Calculated properties

[DFT-PBEsol] AlLaZn [Imma]: average volume per atom = 21 Å^3/atom
[DFT (r2SCAN)] CrRhAs2 [Pmn21]: plasma frequency ωp = 2.83 eV, RMS Fermi velocity = 3.67 ×10⁵ m/s, λ × ρ0 = 25.0 ×10⁻¹⁶ Ω m², ħω_p,min = 2.71 eV, maximum Drude plasma frequency = 2.96 eV, ρλ product along the best axis = 22.7 ×10⁻¹⁶ Ω m²
[DFT (r2SCAN)] SrSe2O5 [P-1]: shortest Se–O distance = 1.65 Å, shortest Sr–O distance = 2.51 Å
[r2SCAN+rVV10 with HSE06 band edges] SnF4 (tin(IV) fluoride) [I4/mmm], Ni_Sn center: unpaired-spin count for q = -2 = 2
[DFT (r2SCAN)] FeInIrTi (110) surface [F-43m], outermost layer FeInIrTi, subsurface FeInIrTi: site-projected magnetic moment of the outermost Fe atoms = 2.93 μB
[DFT (r2SCAN)] GeMg3Ni2 [Fd-3m]: plasma frequency ωp = 4.22 eV, RMS Fermi velocity = 4.92 ×10⁵ m/s, λ × ρ0 = 14.2 ×10⁻¹⁶ Ω m²
[evGW@r2SCAN] ordered Mg0.25Zn0.75Se [Pm]: calculated band gap Eg = 3.3 eV
[r2SCAN with HSE06 band edges] Li4Ca2MgSi2N6 [C2/m], Ca vacancy: 0–0 transition energy for electron capture starting from charge state +2 = 3.68 eV, reorganization energy for electron capture by the q = +2 defect = 0.81 eV, mean energy of the phonons coupled to electron capture by a center of charge +2 = 91 meV, HR factor S, lower limit (e⁻ capture, charge state +2) = 8.9, emission peak energy for radiative electron capture in charge state +2 = 2.87 eV
[hybrid DFT (HSE06)] Ge2O3 [R-3]: calculated band gap Eg = 4.0 eV
[DFT (r2SCAN)] MgZrNi2Sb2 [I-42d]: modulus of the zirconium nuclear quadrupole coupling e²Qq/h = 0.797 MHz, highest zero-field quadrupole resonance frequency of the Zr nuclei = 0.239 MHz, electric field gradient Vzz at Ni = 2.12 ×10²¹ V/m², ηQ(Ni) = 0.27, modulus of the nickel nuclear quadrupole coupling e²Qq/h = 8.30 MHz, highest zero-field quadrupole resonance frequency of the Ni nuclei = 4.20 MHz
[DFT (r2SCAN)] Mn5Nb4Zr (110) surface [P4/mmm], 4.3 Å film: spin polarization near the Fermi level = -16.96 %, maximum spin magnetic moment on a single atom = 3.110 μB
[DFT (r2SCAN)] BeHf6N4 [Cmcm]: magnetization M = 0.0 Bohr magnetons per atom
[r2SCAN+rVV10] BaS3(100) [P-42_1m] with a SrMg2Sb2(0001) [P-3m1] overlayer: ideal work of separation (W_sep) = 0.877 J m⁻², shortest interatomic distance across the interface = 2.44 Å, interfacial dipole = -0.497 eV
[r2SCAN+U] melilite-type Ba2FeGe2O7: average vibrational frequency of the barium atoms = 96 cm^-1, average vibrational frequency of the iron atoms = 196 cm^-1, average vibrational frequency of the germanium atoms = 293 cm^-1, average vibrational frequency of the oxygen atoms = 422 cm^-1
[DFT (r2SCAN)] Ga6Ir5Ni [P2/m]: absorption cross section per unit volume of a small sphere in water from 400 to 700 nm = 17 μm²/μm³, absorption cross section per unit volume of a small sphere in water from 700 to 1350 nm = 5.9 μm²/μm³
[DFT (r2SCAN)] Ca2Pd4Sn3 [Cmce]: electric field gradient Vzz at Ca = 1.89 ×10²¹ V/m², ηQ(Ca) = 0.08, modulus of the calcium nuclear quadrupole coupling e²Qq/h = 1.86 MHz, highest zero-field quadrupole resonance frequency of the Ca nuclei = 0.399 MHz